Computed values

CuBr2·4H2O (P21/c) | r2SCAN+rVV10 | bulk modulus: 22 GPa
CsMgCoH6 (P312) | r2SCAN | bulk modulus: 32 GPa
Cu3CrS4 (P-43m) | r2SCAN | bulk modulus: 45 GPa
CuCoPdO4 (Imma) | r2SCAN+U | bulk modulus: 194 GPa
Ba3SrCl8 (Pm-3m) | PBEsol | bulk modulus: 35 GPa
Na2PtF6 (P321) | r2SCAN | bulk modulus: 34 GPa
Ca2Rh4InSb3 (P-4m2) | r2SCAN | bulk modulus: 109 GPa
Ba5LaTh25P32 (P2/m) | r2SCAN | bulk modulus: 84 GPa
Rh2As (Fm-3m) | PBEsol | bulk modulus: 219 GPa
magnesium indium sulfide (MgIn2S4) (P-1) | r2SCAN+rVV10 | bulk modulus: 41 GPa
FeAlCr2O6 (R3) | r2SCAN+U | bulk modulus: 235 GPa
TaRu2Al2Ge (I4/mmm) | PBEsol | bulk modulus: 204 GPa
Y2HfP3 (I4/mmm) | PBEsol | bulk modulus: 110 GPa
Ba2CuSn3 (Fmmm) | r2SCAN | bulk modulus: 42 GPa
RhPd2Au (R-3m) | r2SCAN | bulk modulus: 183 GPa
NaTbS2 (R-3m) | r2SCAN | bulk modulus: 49 GPa
rhombohedral cadmium titanium oxide | PBEsol | bulk modulus: 167 GPa [experimental value: CdTiO3 (phase not stated): bulk modulus = 214 GPa]
Zn2Cd2S2TeSe (P4/mmm) | PET-MAD-S 1.6 (machine-learned potential) | bulk modulus: 73 GPa
NaTaWSi4O14 (Pc) | r2SCAN | bulk modulus: 65 GPa
Zr2FeGaC (P4/mmm) | PET-OMat-S (machine-learned potential) (remark: not the ground state) | bulk modulus: 138 GPa
Zr2Ni3CuAl2 (P3m1) | r2SCAN | bulk modulus: 154 GPa
SrOsIrSe6 (P312) | PBEsol | bulk modulus: 63 GPa
Pd3PtIn4 (Im-3m) | r2SCAN | bulk modulus: 140 GPa
Y4Ir2Pd (R-3m) | PBEsol | bulk modulus: 105 GPa
AgCuGa2Te3Se (Pc) | PBEsol | bulk modulus: 53 GPa